When a sheet of Zn2PI (space group R3m) (3-layer) is calculated with SevenNet-l3i5+D3(BJ) (machine-learned potential), the cleavage energy is 0.44 J/m².

We ran r2SCAN+rVV10 on a sheet of MoSeTe (space group P63mc) (2 layers) and found that its cleavage energy is 0.42 J/m².

When a sheet of NbS2Cl2 (space group C2/m) (2 layers) is calculated with SevenNet-0+D3(BJ) (machine-learned potential), the cleavage energy is 0.34 J/m².

When a sheet of alpha-stannous oxide (space group P4/nmm) (3-layer) is calculated with PBE+D3(BJ), the cleavage energy is 0.58 J/m².

When a sheet of GaInS2 (space group R3m) (2-layer) is calculated with SevenNet-0+D3(BJ) (machine-learned potential), the cleavage energy is 0.29 J/m².

When a sheet of MoWTe4 (space group C2/m) (2-layer) is calculated with optB88-vdW, the cleavage energy is 0.41 J/m².

When a sheet of NbS2 (niobium disulphide) (space group P63/mmc) (5-layer) is calculated with PBE+D3(BJ), the cleavage energy is 0.64 J/m².

When a sheet of PtSn2S3Se3 (space group Cm) (2-layer) is calculated with r2SCAN+rVV10, the cleavage energy is 0.30 J/m².

We ran PBE+D3(BJ) on a sheet of HfSSe (space group C2/m) (3 layers) and found that its cleavage energy is 0.42 J/m².

We ran PBE+D3(BJ) on a sheet of NbWSe4 (space group Pmmn) (2 layers) and found that its cleavage energy is 0.63 J/m².

When a sheet of CdCl2 (cadmium(II) chloride) (space group P-4m2) (5-layer) is calculated with r2SCAN+D3(BJ) (remark: doubtful: the cell may not be fully relaxed), the cleavage energy is 0.21 J/m².

We ran PET-MAD-S 1.6+D3(BJ) (machine-learned potential) on a sheet of MoSSe (space group P-3m1) (2-layer) and found that its cleavage energy is 0.48 J/m².

We ran r2SCAN+D3(BJ) on a sheet of δ-gallium(II) selenide (space group P63mc) (3-layer) and found that its cleavage energy is 0.26 J/m².

We ran PET-OMat-S+D3(BJ) (machine-learned potential) on a sheet of Bi3SbTe6 (space group Cm) (2-layer) and found that its cleavage energy is 0.41 J/m².

We ran rev-vdW-DF2 on a sheet of Ge2SSe (space group Pmc21) (4 layers) and found that its cleavage energy is 0.52 J/m².

When a sheet of BiScSe2Te (space group R3m) (2 layers) is calculated with PBE+D3(BJ), the cleavage energy is 0.53 J/m².

When a sheet of ReMoW2S8 (space group Pm) (1-layer slab) is calculated with r2SCAN+D3(BJ), the cleavage energy is 0.45 J/m².

We ran PBE+D3(BJ) on a sheet of Ga2SeS (space group P63mc) (1-layer slab) and found that its cleavage energy is 0.30 J/m².

We ran PBE+D3(BJ) on a sheet of BiLiCl2Br2 (space group Cmmm) (5-layer) and found that its cleavage energy is 0.24 J/m².

When a sheet of molybdomenite (lead selenite) (1-layer slab) is calculated with DFT (LDA), the cleavage energy is 0.87 J/m².

When a sheet of SnGeS4 (space group P2/m) (2-layer) is calculated with PET-OMat-S (machine-learned potential) (remark: doubtful: it includes the strain energy of another functional's geometry), the cleavage energy is -0.13 J/m².

When a sheet of GeSiP2 (space group Cm) (1-layer slab) is calculated with MACE-MPA-0+D3(BJ) (machine-learned potential), the cleavage energy is 0.54 J/m².

When a sheet of AlSb (space group R-3m) (1 layer) is calculated with rev-vdW-DF2 (remark: doubtful: two programs disagree under rev-vdW-DF2), the cleavage energy is 0.49 J/m².

We ran PBE+D3(BJ) on a sheet of Sn2SSe3 (space group P21/m) (2-layer) and found that its cleavage energy is 0.37 J/m².